{"compound": "CeSbN", "space_group": "P4/nmm", "method": "DFT-r2SCAN", "unscreened Drude plasma frequency ħω_p [eV]": 2.90, "minimum Drude plasma frequency over polarization directions [eV]": 0.26, "lowest plasmon frequency [eV]": 14.87, "solar absorptivity of the opaque material [%]": 47, "VLT (10 nm film) [%]": 26, "spectral extent of optical hyperbolicity [eV]": 0.00}